With HSE06, we obtain for Ni4N [Pm-3m] (remark: doubtful: the run may have ended in a false, metastable or unconverged electronic or spin state) a largest local spin magnetic moment μ_spin of 0.808 Bohr magnetons.
With r2SCAN+U, we obtain for CaCuO2 [Pnma] an atomic volume of 11.5 Å^3/atom.
With phonons at Γ and the response to a field (r2SCAN+U), we obtain for CsCuO [Cmcm] (temperature: 600, bands: hse06, carriers: holes, doping: 19) a static dielectric constant used in AMSET of 8.9 and an effective phonon energy for polar optical scattering of 16 meV.
With r2SCAN, we obtain for YIr4Ga6 [P-6m2] a real part of the dielectric function at 633 nm of -1.8 and an absorptive part ε2 of the complex permittivity for 633 nm light of 21.
Calculations on Pr2ThS5 [Pnma] with r2SCAN yield a strongest infrared line wavenumber of 171 cm-1, a band strength A of the most intense IR absorption of 1006 km/mol, a sum of infrared (IR) band intensities of 4432 km/mol and a frequency of the highest polar LO mode of 342 cm-1.
With r2SCANh, we obtain for CuFeO5Rh2 [P-6m2] a highest magnetic moment on any atom of 3.66 Bohr magnetons, a μ_0M_s of 0.00 T and a FM stabilisation energy against the most favourable competing order of -328 meV per magnetic atom.
Calculations on Ca2B2O5 [P21/c] with r2SCAN shifted to the HSE06 gap yield a long-wavelength index of refraction of 1.64, a high-frequency dielectric constant of 2.70, a real refractive index (589 nm) of 1.66, a zero-frequency electronic birefringence Δn(0) of 0.057, an optical anisotropy Δn (589 nm) of 0.060 and an Abbe coefficient of 66.
Calculations on delafossite CoO2Pd (uniaxial [0001] strain of +0.5%) with WC yield a DOS near EF (about ±0.2 eV) of 0.180 states/eV per atom and a ⟨vF⟩ of 4.805 10⁵ m/s.
Calculations on CsNa2HgF6 [C2/m] with r2SCAN yield a convex hull distance ΔE_hull of 67 meV/atom, an atomisation energy per atom of 3.13 eV per atom, a mass density of 5.15 g/cm^3 and a formation enthalpy with spin-orbit coupling of -2.283 eV per atom.
Calculations on FeMnPd6 [P4/mmm] with r2SCAN yield a spectral extent of optical hyperbolicity of 0.00 eV and a ⟨ε2^inter⟩ (800–2500 nm) of 37.
With r2SCAN+rVV10, we obtain for AsRb [P212121] a first-order pressure coefficient of the electronic gap of 69.8 meV/GPa, a calculated derivative of the band gap with respect to ln V of -1.27 eV, a calculated dE_g^dir/d ln V of -1.27 eV and a hydrostatic bulk modulus of 18.2 GPa.
With r2SCAN, we obtain for HfMnTi2 [F-43m] a G of 52 GPa and a Young's modulus of 131 GPa.